First-principles data

When MnCoNiF6 (P4_2nm) is calculated with r2SCAN+U, the CV at 50 K is 31.5 J/(mol K), the CV at 100 K is 90.9 J/(mol K), the CV at 200 K is 163.8 J/(mol K), the CV at 298 K is 191.7 J/(mol K), the CV at 600 K is 215.1 J/(mol K) and the CV at 1000 K is 221.4 J/(mol K).